La4AsPS2 (P2/m) | r²SCAN+rVV10 | As-site V_zz 1.19 ×10²¹ V/m² | EFG asymmetry (As) 0.01 | As quadrupolar coupling constant C_Q (absolute value) 8.92 MHz | highest NQR transition frequency for As 4.46 MHz | P-site V_zz 0.49 ×10²¹ V/m² | EFG asymmetry (P) 0.02
AgBr2Cl5 (P1) | r²SCAN+rVV10 | m_e* 0.93 m_0
MnFe4Si3 (manganese iron silicide) (Amm2) | r²SCAN | plasma frequency ω_p 3.36 eV | root-mean-square Fermi velocity 2.91 ×10⁵ m/s | ρλ 15.9 ×10⁻¹⁶ Ω m² | minimum plasma energy ħω_p 2.77 eV | ω_p,max 4.21 eV | ρ × λ (best axis) 9.34 ×10⁻¹⁶ Ω m²
Sr3GaP3 (strontium gallium phosphide) (Cmce) | r²SCAN+rVV10 | computed energy band gap 0.98 eV
SrSnN2 (strontium tin nitride) (I-42d), at the lattice parameters of CaSnN2 | HSE06 | lowest zone-center optical phonon frequency (negative if imaginary) 131.8 cm^-1
NaPb2AcSe4 (sodium lead actinium selenide) (I4/mmm) | r²SCAN+rVV10 | valence-band separation E_v1 − E_v2 0.11 eV
Mg23Al30 intermetallic (R-3) | r²SCAN | elastic stiffness C11 88.0 GPa | elastic stiffness C12 50.6 GPa | elastic stiffness C13 49.8 GPa | elastic stiffness C33 84.9 GPa | elastic stiffness C44 25.0 GPa | elastic stiffness C14 4.0 GPa
Ba3Mn2WO9 (barium manganese tungsten oxide) (P-3m1), (10-10)-oriented surface, terminated by a half-occupied layer of O over BaMnO, 2 O and BaWO | r²SCAN | work function 3.95 eV
Zn4O3S (I-42m), mobile electrons | HSE06 + spin-orbit coupling | Seebeck coefficient at room temperature and a carrier concentration of 1e+18 cm⁻³ -301 μV/K | Seebeck coefficient at room temperature and a carrier concentration of 1e+19 cm⁻³ -126 μV/K | Seebeck coefficient at room temperature and a carrier concentration of 1e+20 cm⁻³ -34 μV/K
HP2-silicon disulfide, B_Si center, 4e site (0.06, 0.14, 0.34) | HSE06 | transition level ε(0/-) measured from the VBM 1.03 eV | transition level ε(0/-) measured down from the CBM 2.83 eV
Zr2V3Al intermetallic (R-3m) | BEEF-vdW | ΔE_f -0.12 eV/atom
lead(IV) sulfide(100) surface (Pa-3) | r²SCAN+rVV10 | specific surface energy 0.23 J m-2